Calculated properties

At the PET-OMat-S (machine-learned potential) level, V2AuC (R-3m) shows a C44 of 76.38 GPa, a Poisson's ratio (Voigt–Reuss–Hill average) of 0.294, a longitudinal sound velocity v_l (polycrystalline) of 5.281 km s⁻¹, a polycrystalline transverse sound velocity of 2.853 km s⁻¹ and a Θ_D (elastic) of 407.4 K.
According to PBEsol, AuInSn (F-43m) has a C44 of 16.01 GPa, a direction-averaged Drude plasma frequency of 6.666 eV, a (ρλ)_avg over directions of 12.63 10⁻¹⁶ Ω m², a Poisson's ratio (Voigt–Reuss–Hill average) of 0.395, a longitudinal sound velocity v_l (polycrystalline) of 3.134 km s⁻¹ and a polycrystalline transverse sound velocity of 1.305 km s⁻¹.
According to MACE-MPA-0 (machine-learned potential), Rh5InAl4 (P4/mmm) has a C44 of 96.58 GPa, a Poisson's ratio (Voigt–Reuss–Hill average) of 0.289, a longitudinal sound velocity v_l (polycrystalline) of 5.905 km s⁻¹, a polycrystalline transverse sound velocity of 3.216 km s⁻¹ and a Θ_D (elastic) of 440.5 K.
According to PET-MAD-S 1.6 (machine-learned potential), ordered Hf0.5Ti0.5Tl2Al3 (#121) has a C44 of 32.16 GPa, a Poisson's ratio (Voigt–Reuss–Hill average) of 0.268, a longitudinal sound velocity v_l (polycrystalline) of 3.787 km s⁻¹, a polycrystalline transverse sound velocity of 2.133 km s⁻¹ and a Θ_D (elastic) of 258.6 K.
At the HSE06 level, Ga2Al2AsSb3 (P3m1) shows a C44 of 28.40 GPa, a Poisson's ratio (Voigt–Reuss–Hill average) of 0.250, an empirical-model Hv of 5.212 GPa, a longitudinal sound velocity v_l (polycrystalline) of 4.667 km s⁻¹, a polycrystalline transverse sound velocity of 2.694 km s⁻¹ and a Θ_D (elastic) of 294.5 K.
According to PET-OMat-S (machine-learned potential), GaAlNAs (P-4m2) has a C44 of 57.06 GPa, a Poisson's ratio (Voigt–Reuss–Hill average) of 0.277, an empirical-model Hv of 7.729 GPa, a longitudinal sound velocity v_l (polycrystalline) of 5.968 km s⁻¹, a polycrystalline transverse sound velocity of 3.316 km s⁻¹ and a Θ_D (elastic) of 431.4 K.
At the SevenNet-0 (machine-learned potential) level, BaAu3Si (P4/nmm) shows a C44 of 17.65 GPa, a Poisson's ratio (Voigt–Reuss–Hill average) of 0.383, a longitudinal sound velocity v_l (polycrystalline) of 2.834 km s⁻¹, a polycrystalline transverse sound velocity of 1.235 km s⁻¹ and a Θ_D (elastic) of 143.9 K.
At the SevenNet-0 (machine-learned potential) level, Zr3O (P6322) shows a C44 of 35.10 GPa, a Poisson's ratio (Voigt–Reuss–Hill average) of 0.364, a longitudinal sound velocity v_l (polycrystalline) of 4.656 km s⁻¹, a polycrystalline transverse sound velocity of 2.155 km s⁻¹ and a Θ_D (elastic) of 274.4 K.
At the PBEsol level, AgCuF6 (#149) shows a C44 of 49.25 GPa, a highest spin moment of any atom of 0.620 μB, a Poisson's ratio (Voigt–Reuss–Hill average) of 0.296, a longitudinal sound velocity v_l (polycrystalline) of 4.766 km s⁻¹, a polycrystalline transverse sound velocity of 2.567 km s⁻¹ and a Θ_D (elastic) of 372.5 K.
At the PET-OMat-S+D3(BJ) (machine-learned potential) level, AsGa5InP5 (#156) shows a C44 of 36.80 GPa, a Poisson's ratio (Voigt–Reuss–Hill average) of 0.263, an empirical-model Hv of 6.399 GPa, a longitudinal sound velocity v_l (polycrystalline) of 5.435 km s⁻¹, a polycrystalline transverse sound velocity of 3.082 km s⁻¹ and a Θ_D (elastic) of 366.9 K.
According to PET-OMat-S (machine-learned potential), Nb2WZr (#123) has a C44 of 26.59 GPa, a Poisson's ratio (Voigt–Reuss–Hill average) of 0.388, a longitudinal sound velocity v_l (polycrystalline) of 4.290 km s⁻¹, a polycrystalline transverse sound velocity of 1.832 km s⁻¹ and a Θ_D (elastic) of 231.6 K.
At the rev-vdW-DF2 level, Ga2GeO6Zn (#164) shows a C44 of 24.44 GPa and a Poisson's ratio (Voigt–Reuss–Hill average) of 0.282.